hexagonal Ga3Mg6Sr2 (#189)
functional: DFT-r2SCAN
density of states at the Fermi energy: 0.57 per eV per atom

monoclinic Pb2Rb2CsF7 (#12)
functional: DFT-r2SCAN
Rb quadrupolar coupling constant CQ (absolute value): 17.0 MHz
frequency of the uppermost Rb NQR line: 8.87 MHz
principal component of the electric field gradient at the lead site: -8.28 ×10²¹ V/m²
Pb quadrupolar asymmetry parameter ηQ: 0.70

Hf3TiN4 (I4/mmm)
functional: DFT-PBEsol
volume per atom: 11.0 Å³/atom

triclinic Nd2(C2O4)3·6H2O (#2), (001) facet, outermost layer H, subsurface CO
functional: r²SCAN+rVV10
remark: 4f levels left out
directionally averaged tensile surface stress: 0.2 N/m

RuZn2Al (Immm)
functional: DFT-r2SCAN
ruthenium 4d density of states at the Fermi energy per eV per ruthenium atom: 0.31
zinc 3d density of states at the Fermi energy per eV per zinc atom: 0.005
aluminum 3p density of states at the Fermi energy per eV per aluminum atom: 0.13

rhombohedral Ga2ZnLi4 (#166)
functional: DFT-r2SCAN
E_hull (compound itself excluded from the hull): 47 meV/atom
density of states at the Fermi energy: 0.18 per eV per atom

orthorhombic SnMgP14 (#62)
functional: DFT-r2SCAN
mean net atomic charge of Mg from Bader analysis: 1.62 e
mean net atomic charge of Sn from Bader analysis: 0.80 e
mean net atomic charge of P from Bader analysis: -0.17 e

orthorhombic IrFeLaSi2 (#22), I-4m2 order
functional: OFR2
DOS within ~0.4 eV of EF: 0.540 states/eV per atom

Sn3PbS3Se (Cm)
functional: DFT-r2SCAN
volume per atom: 26.4 Å³/atom

monoclinic Cu4MgCaSr2Sb4 (#12), +0.5% biaxial strain in the (001) plane
functional: DFT-PBEsol
volume per atom: 23.0 Å³/atom

orthorhombic Cu3CaO4 (#65)
functional: DFT-r2SCAN
electron DOS mass mde: 3.5 m0
conduction band effective density of states Nc at room temperature: 1.6e+20 cm^-3
energy separation to the next conduction band of the same spin: 0.00 eV
hole effective mass: 0.93 m0
m*_DOS,h: 3.8 m0
valence band effective density of states Nv at room temperature: 1.9e+20 cm^-3

hexagonal Hf2AsP (#194)
functional: DFT-r2SCAN
distance between the nearest hafnium and phosphorus atoms: 2.56 Å
distance between the nearest hafnium and arsenic atoms: 2.76 Å

monoclinic NbRbCl6 (#15)
functional: r²SCAN+rVV10
46 component of the elastic stiffness tensor in Voigt notation: -0.5 GPa

Sr3Al2Si2 (Immm)
functional: DFT-r2SCAN
imaginary part of the interband dielectric function at 0.5 eV: 5.1
imaginary part of the interband dielectric function at 0.75 eV: 6.2
imaginary part of the interband dielectric function at 1 eV: 9.2
imaginary part of the interband dielectric function at 1.25 eV: 9.1
imaginary part of the interband dielectric function at 1.5 eV: 8.1
imaginary part of the interband dielectric function at 2 eV: 12

hexagonal VSe (#194)
functional: r²SCAN and HSE06
static dielectric constant ε0: 10.1

hexagonal Sr3Ba3As2P4 (#189)
functional: r²SCAN+rVV10
convex hull distance ΔE_hull: 81 meV/atom
cohesive energy of the solid: 3.94 eV/atom
density: 4.13 g/cc

BiPd2O4 (I41/a)
functional: DFT-r2SCAN
bismuth 6s density of states at the Fermi energy per eV per bismuth atom: 0.20
bismuth 6p density of states at the Fermi energy per eV per bismuth atom: 0.036
palladium 4d density of states at the Fermi energy per eV per palladium atom: 0.95
oxygen 2p density of states at the Fermi energy per eV per oxygen atom: 0.39

wittichenite Cu3BiS3, F dopant on a S site, site 4a at 0.09 0.81 0.43, in the growth that favours it most
functional: r²SCAN with HSE06 band edges
formation energy with the Fermi level at midgap: 1.40 eV

orthorhombic In2Eu3O7 (#36)
functional: DFT-r2SCAN
ρλ along the worst axis: 204 ×10⁻¹⁶ Ω m²
spin polarization of the current: 100 %

orthorhombic NbZr2SrN5 (#62)
functional: DFT-r2SCAN
calculated direct band gap: 1.14 eV

orthorhombic O (#63)
functional: r²SCAN+rVV10
calculated bandgap energy: 1.17 eV

BiAlO3 (11-20) [R3c] covered by GaP (110) [F-43m]
functional: r²SCAN+rVV10
shortest distance across the interface: 1.87 Å

orthorhombic Sc2Te3 (#70), +1.5% biaxial strain in the (100) plane
functional: vdW-DF2
energy relative to the unstrained structure: 2.800 meV/atom
half-trace of the in-plane stress tensor (compression negative): 0.962 GPa

kieserite-type MnSeO4·H2O
functional: r²SCAN+U
electron effective mass m*: 0.55 m0

LaCuSn (P63/mmc)
functional: DFT-r2SCAN
unscreened Drude plasma energy: 2.01 eV
lowest bare plasma energy over all polarisations: 1.24 eV
lowest bulk plasmon energy: 12.57 eV
fraction of incident sunlight absorbed by an opaque specimen: 50 %
visible light transmission (VLT) through a 10 nm film: 36 %
spectral extent of optical hyperbolicity: 0.00 eV

monoclinic ScP2O7 (#4)
functional: DFT-r2SCAN
convex hull distance ΔE_hull: 125 meV/atom
cohesive energy of the solid: 5.64 eV/atom
density: 2.43 g/cc

monoclinic C10H18N2NiO8 (#14)
functional: r²SCAN+rVV10 shifted to the HSE06 gap
refractive index in the long-wavelength limit: 1.66
ε_inf: 2.76
index of refraction n for 589 nm light: 1.69
static electronic birefringence: 0.174
birefringence at 589 nm: 0.194
Abbe no.: 26

Cs2Hg2CrBr4 (I4/mmm)
functional: r²SCAN+rVV10
electron effective mass m*: 5.70 m0

tetragonal AlGa2Ta (#119)
functional: DFT-r2SCAN
ρλ along the worst axis: 61.0 ×10⁻¹⁶ Ω m²

monoclinic VGaO2 (#12)
functional: r²SCAN+U
volume scaling exponent of the magnetic moment: 0.45
B: 128 GPa

cubic TiInAg3Se4 (#215)
functional: r²SCAN+rVV10
volume per atom: 27.6 Å³/atom

RbKGeSe2S (C2/m)
functional: r²SCAN+rVV10
energy spacing of the two uppermost valence bands: 0.02 eV